YFe2AsN (Cmcm)
functional: r2SCAN meta-GGA
elastic constant C11: 209 GPa
elastic constant C12: 109 GPa
elastic constant C13: 85.5 GPa
elastic constant C22: 254 GPa
elastic constant C23: 81.2 GPa
elastic constant C33: 205 GPa

Y2Pd2O5 (P4_2/m)
functional: r2SCAN meta-GGA
elastic constant C11: 230 GPa
elastic constant C12: 109 GPa
elastic constant C13: 105 GPa
elastic constant C33: 343 GPa
elastic constant C44: 31.2 GPa
elastic constant C66: 75.0 GPa

ScTaO4 (Pnc2)
functional: r2SCAN meta-GGA
elastic constant C11: 307 GPa
elastic constant C12: 157 GPa
elastic constant C13: 99.2 GPa
elastic constant C22: 286 GPa
elastic constant C23: 159 GPa
elastic constant C33: 271 GPa

C18H16Cl2N2O10 (P-1)
functional: r²SCAN+rVV10
elastic constant C44: 12.0 GPa
elastic constant C55: 6.0 GPa
elastic constant C66: 3.7 GPa
elastic constant C14: 0.5 GPa
elastic constant C15: -1.4 GPa
elastic constant C16: 0.0 GPa